DFT results

With DFT (r2SCAN), we obtain for orthorhombic AgY2Si (No. 38) a V/N of 23.8 Å³ per atom. Calculations on rhombohedral KN3 (No. 166) with HSEsol yield a calculated direct band gap of 5.772 eV and a mh* (harmonic average over directions) of 2.121 m_e. Calculations on Pnma SrCaSn(100) on F-43m ZnS(110) with r²SCAN+rVV10 with HSE06 band edges yield a valence band lineup (SrCaSn measured from ZnS) of 2.32 eV and a conduction band lineup (SrCaSn measured from ZnS) of -0.46 eV. Calculations on triclinic CaThP2O8 (No. 2) with DFT (r2SCAN) yield a nearest-neighbour P–O distance of 1.53 angstrom, a nearest-neighbour Ca–O distance of 2.40 angstrom and a nearest-neighbour Th–O distance of 2.41 angstrom. With r²SCAN+rVV10, we obtain for monoclinic Pu2LaTl3Se6 (No. 12) an average atomic basin volume of thallium from Bader analysis of 31.6 Å3, an average atomic basin volume of lanthanum from Bader analysis of 22.1 Å3, an average atomic basin volume of plutonium from Bader analysis of 21.8 Å3 and an average atomic basin volume of selenium from Bader analysis of 34.2 Å3. With r²SCAN+rVV10, we obtain for BaInGeF (P4/nmm) an average phonon frequency of 137 1/cm, a TD derived from the average phonon frequency of 263 K, a largest gap in the phonon spectrum of 7 1/cm, a vibrational zero-point energy of 25.5 meV/atom and a cv at 298 K of 0.278 J g⁻¹ K⁻¹. Calculations on triclinic CuGe2O5 (No. 1) with DFT (r2SCAN) yield a V/N of 9.7 Å³ per atom. With TPSS, we obtain for orthorhombic Cu3Ru (No. 65) (remark: doubtful) an average electron speed at the Fermi level of 5.632 10⁵ m/s. With hybrid DFT (HSE06), we obtain for Al on Mg's site in MgCdTe2 (P-4m2) a (1+/0) level relative to the valence band maximum of 2.34 eV and a (1+/0) level's depth below the conduction band minimum of 0.03 eV. With HSE06+D3, we obtain for tetragonal BaSiSb2 (No. 122) a calculated density of 5.46 g/cc and an energy above the lowest-energy combination of other phases of 164 meV/atom. Calculations on orthorhombic Pt2CoS4 (No. 74) with DFT (r2SCAN) yield an electron occupation of the 3d subshell per cobalt atom of 7.7, a DOS-weighted average of E − EF over occupied Co 3d states of -2.01 eV, an electron occupation of the 5d subshell per platinum atom of 8.5, a DOS-weighted average of E − EF over occupied Pt 5d states of -3.89 eV, an electron occupation of the 3p subshell per sulfur atom of 4.4 and a DOS-weighted average of E − EF over occupied S 3p states of -4.79 eV. Calculations on P6_1 In2Se3(10-10)/P3_121 BiPO4(10-10) with r²SCAN+rVV10 yield a smallest cross-interface atomic separation of 2.10 angstrom.